Calculated properties

compound  space group  method  result
C$_7$H$_7$Br  P2$_1$, No. 4  r2SCAN+rVV10  electron mass parallel to the b-axis 2.4 m_0; electron effective mass along a direction 3° from [100] 2.8 m_0; conduction-band effective mass at 3° from the normal to the (001) plane 11 m_0
Li$_2$CrV(PO$_4$)$_2$(OH)$_2$  P-1, No. 2  r2SCAN+U  electron effective mass along [100] 5.0 m_0; conduction-band effective mass at 8° to the b direction 26 m_0
RbTlGeO$_3$  P-1, No. 2  r²SCAN  electron effective mass m$_e$* at 8° to [1−11] 0.51 m_0; electron effective mass m$_e$* at 3° to [1−1−1] 0.75 m_0; electron effective mass m$_e$* at 17° to [110] 1.3 m_0
TiP$_2$O$_6$F$_2$  P-3m1, No. 164  r2SCAN+rVV10  m$_e$* in the ab plane 1.2 m_0; effective electron mass in the c direction 31 m_0
Mn2YBa2F11  P3_2, No. 145  r2SCAN+U  m$_e$* in the ab plane 0.60 m_0; effective electron mass in the c direction 0.62 m_0
GeHSe  Immm  r2SCAN+rVV10  electron mass parallel to the b-axis 0.12 m_0; electron effective mass along [100] 0.16 m_0; effective electron mass in the c direction 4.6 m_0
Cd$_2$Ga$_3$CrO$_8$  R-3m, No. 166  r2SCAN+U  m$_e$* in the ab plane 0.29 m_0; effective electron mass in the c direction 0.28 m_0
Sr4Rh2ZrO9  P321  r²SCAN  m$_e$* in the ab plane 35 m_0; effective electron mass in the c direction 3.2 m_0
Rb6HCl2F3  C2/m  r2SCAN+rVV10  electron mass parallel to the b-axis 0.63 m_0; electron effective mass along [100] 2.0 m_0; m$_e$* (⊥ ab) 3.6 m_0
Mn$_2$GaCr$_3$S$_8$  R-3m, No. 166  r²SCAN  m$_e$* in the ab plane 0.54 m_0; effective electron mass in the c direction 0.72 m_0
SnTeS$_4$  P2/m, No. 10  r2SCAN+rVV10  electron effective mass at 5° from the normal to the bc plane 0.32 m_0; electron mass parallel to the b-axis 0.53 m_0; electron effective mass m$_e$* at 5° from c 0.69 m_0
CdGa$_4$P$_4$S  R3m, No. 160  r²SCAN  m$_e$* in the ab plane 0.23 m_0; effective electron mass in the c direction 0.72 m_0
K3NaPb2O6  C2/m  r²SCAN  electron effective mass along a direction 3° from [100] 0.37 m_0; electron mass parallel to the b-axis 0.38 m_0; conduction-band effective mass at 3° from the normal to the (001) plane 0.52 m_0
Sc$_3$GaTe$_6$  Cmc2$_1$, No. 36  r2SCAN+rVV10  effective electron mass in the c direction 0.56 m_0; electron mass parallel to the b-axis 0.83 m_0; electron effective mass along [100] 1.2 m_0
HgGe$_2$S$_2$  R-3m, No. 166  r2SCAN+rVV10  m$_e$* in the ab plane 0.28 m_0; effective electron mass in the c direction 0.37 m_0
SmCuO2  R-3m  r²SCAN  m$_e$* in the ab plane 0.62 m_0; effective electron mass in the c direction 0.73 m_0
Mn3Cr2O8  C2/m  r2SCAN+U  electron mass parallel to the b-axis 2.3 m_0; electron effective mass m$_e$* at 17° to [10−1] 3.2 m_0; electron effective mass m$_e$* at 16° to [101] 18 m_0
Eu(OH)F  C2/m, No. 12  r²SCAN  electron effective mass at 2° from the normal to the bc plane 1.0 m_0; electron effective mass m$_e$* at 2° from c 1.0 m_0; electron mass parallel to the b-axis 1.1 m_0
MnO(SO$_4$)  C2/c, No. 15  r2SCAN+U  electron mass parallel to the b-axis 8.9 m_0; electron effective mass m$_e$* at 12° to [101] 15 m_0
Mn$_5$CrO$_8$  C2/m, No. 12  r2SCAN+U  electron mass parallel to the b-axis 0.92 m_0; effective electron mass in the c direction 1.5 m_0; effective mass of electrons normal to the (100) plane 10 m_0
CsSr2PaS5  Immm  r2SCAN+rVV10  electron effective mass along [100] 1.9 m_0; effective electron mass in the c direction 17 m_0; electron mass parallel to the b-axis 31 m_0
SrPdIO6  C2  r²SCAN  effective mass of electrons normal to the (100) plane 2.7 m_0; electron mass parallel to the b-axis 4.5 m_0
C$_6$H$_5$Ag$_2$ClO$_5$S  P2$_1$/c, No. 14  r2SCAN+rVV10  electron mass parallel to the b-axis 4.9 m_0; conduction-band effective mass at 15° from the normal to the (001) plane 6.6 m_0; electron effective mass along a direction 15° from [100] 12 m_0
MgPaUO6  P-31c  r²SCAN  m$_e$* in the ab plane 33 m_0; effective electron mass in the c direction 17 m_0
Ba$_6$N$_3$I$_2$Cl  P-3m1, No. 164  r2SCAN+rVV10  m$_e$* in the ab plane 0.54 m_0; effective electron mass in the c direction 1.2 m_0
ordered VI$_{1.5}$Br$_{0.5}$  C2/m, No. 12  r2SCAN+U+rVV10  electron mass parallel to the b-axis 1.2 m_0; m$_e$* (⊥ ab) 5.3 m_0; electron effective mass along [100] 7.1 m_0
BaV$_6$O$_{11}$  Cmcm, No. 63  r2SCAN+U  electron effective mass along [100] 1.9 m_0; electron mass parallel to the b-axis 4.4 m_0; effective electron mass in the c direction 23 m_0
NaPbCl3  Cmcm  r2SCAN+rVV10  electron effective mass along [100] 0.40 m_0; effective electron mass in the c direction 0.42 m_0; electron mass parallel to the b-axis 3.5 m_0
Sr3CdF8  I4/mmm  r²SCAN  m$_e$* in the ab plane 0.60 m_0; effective electron mass in the c direction 0.66 m_0
KRhHF6  P1  r²SCAN  electron effective mass along a direction 13° from [100] 49 m_0
Sr3C3Te  P-6m2  r²SCAN  m$_e$* in the ab plane 1.9 m_0; effective electron mass in the c direction 0.61 m_0
CrBaKO4  Pnma, No. 62  r2SCAN+U  electron mass parallel to the b-axis 2.9 m_0; electron effective mass along [100] 6.2 m_0; effective electron mass in the c direction 13 m_0